First-principles data

We ran r²SCAN on Ca2PdSn6 in Amm2 and found that its C_abs/V of a small sphere in water (400–700 nm) is 19 μm²/μm³ and its C_abs/V of a small sphere in water (700–1350 nm) is 4.1 μm²/μm³. We ran r²SCAN on Pt2AuTe3 in P-3m1 and found that its C_abs/V of a small sphere in water (400–700 nm) is 13 μm²/μm³ and its C_abs/V of a small sphere in water (700–1350 nm) is 3.8 μm²/μm³. When Rb2MgGaSb2 in Ibam is calculated with r2SCAN+rVV10, the C_abs/V of a small sphere in water (400–700 nm) is 13 μm²/μm³ and the C_abs/V of a small sphere in water (700–1350 nm) is 1.9 μm²/μm³. When VCo2Al3 in P4/mmm is calculated with r²SCAN, the C_abs/V of a small sphere in water (400–700 nm) is 15 μm²/μm³ and the C_abs/V of a small sphere in water (700–1350 nm) is 3.5 μm²/μm³. We ran r²SCAN on ordered La3In0.5Al0.5 in P4/mmm and found that its C_abs/V of a small sphere in water (400–700 nm) is 16 μm²/μm³ and its C_abs/V of a small sphere in water (700–1350 nm) is 3.7 μm²/μm³. We ran r2SCAN+rVV10 on CeAuSb in P63/mmc and found that its C_abs/V of a small sphere in water (400–700 nm) is 12 μm²/μm³ and its C_abs/V of a small sphere in water (700–1350 nm) is 3.0 μm²/μm³. We ran r²SCAN on LaNi4Ge2 in I4/mcm and found that its C_abs/V of a small sphere in water (400–700 nm) is 16 μm²/μm³ and its C_abs/V of a small sphere in water (700–1350 nm) is 6.2 μm²/μm³. We ran r²SCAN on LaGa3Ge in Cmcm and found that its C_abs/V of a small sphere in water (400–700 nm) is 9.6 μm²/μm³ and its C_abs/V of a small sphere in water (700–1350 nm) is 3.7 μm²/μm³. When Y2MoC2 in P42/mnm is calculated with r²SCAN, the C_abs/V of a small sphere in water (400–700 nm) is 16 μm²/μm³ and the C_abs/V of a small sphere in water (700–1350 nm) is 5.9 μm²/μm³. When YRhGa in Pnma is calculated with r²SCAN, the C_abs/V of a small sphere in water (400–700 nm) is 17 μm²/μm³ and the C_abs/V of a small sphere in water (700–1350 nm) is 5.3 μm²/μm³. When YNiGaGe2 in Cmmm is calculated with r²SCAN, the C_abs/V of a small sphere in water (400–700 nm) is 13 μm²/μm³ and the C_abs/V of a small sphere in water (700–1350 nm) is 7.7 μm²/μm³. When L21 Co2TiGa is calculated with r²SCAN, the C_abs/V of a small sphere in water (400–700 nm) is 8.0 μm²/μm³ and the C_abs/V of a small sphere in water (700–1350 nm) is 4.4 μm²/μm³. We ran r2SCAN+rVV10 on Sr2Rh3AgBi4 in P-4m2 and found that its C_abs/V of a small sphere in water (400–700 nm) is 25 μm²/μm³ and its C_abs/V of a small sphere in water (700–1350 nm) is 7.8 μm²/μm³. When Ag3Zn4Ga2 in P3m1 is calculated with r²SCAN, the C_abs/V of a small sphere in water (400–700 nm) is 7.7 μm²/μm³ and the C_abs/V of a small sphere in water (700–1350 nm) is 1.8 μm²/μm³. We ran r²SCAN on Sr2PdIn2Sn4 in I4/mmm and found that its C_abs/V of a small sphere in water (400–700 nm) is 15 μm²/μm³ and its C_abs/V of a small sphere in water (700–1350 nm) is 4.5 μm²/μm³. We ran r²SCAN on La4Pd3Ge in Pmm2 and found that its C_abs/V of a small sphere in water (400–700 nm) is 19 μm²/μm³ and its C_abs/V of a small sphere in water (700–1350 nm) is 5.8 μm²/μm³.